CsNa2MgP (P4/nmm)
functional: r²SCAN+rVV10, from the optical spectrum
plasma energy of the free electrons: 2.99 eV

Cs2Au (Cmcm)
functional: r²SCAN, from the optical spectrum
plasma energy of the free electrons: 2.01 eV

KNb2O5 (I-4m2), wavelength: 633, thickness: 10
functional: PBEsol, from the optical spectrum
plasma energy of the free electrons: 3.13 eV

CaPd3Si2 (P6/mmm), wavelength: 633, thickness: 10
functional: PBEsol, from the optical spectrum
plasma energy of the free electrons: 5.35 eV

Ba4Hg2Te3 (P-3m1)
functional: r²SCAN+rVV10, from the optical spectrum
plasma energy of the free electrons: 1.86 eV

MgPt4In4 (R-3m)
functional: r²SCAN, from the optical spectrum
plasma energy of the free electrons: 5.70 eV

ScCd3 (P63/mmc)
functional: r²SCAN, from the optical spectrum
plasma energy of the free electrons: 4.47 eV

Ba4PtHg3 (Im-3m), wavelength: 800, thickness: 10
functional: PBEsol, from the optical spectrum
plasma energy of the free electrons: 4.68 eV

SrSnP (P4/nmm)
functional: r²SCAN, from the optical spectrum
plasma energy of the free electrons: 4.11 eV

W2BeB3 (Pmm2), wavelength: 633, thickness: 10
functional: PBEsol, from the optical spectrum
plasma energy of the free electrons: 6.80 eV

LiPdAlSi (F-43m)
functional: r²SCAN, from the optical spectrum
plasma energy of the free electrons: 4.54 eV

Hf2SnC MAX phase, wavelength: 800, thickness: 10
functional: PBEsol, from the optical spectrum
plasma energy of the free electrons: 5.09 eV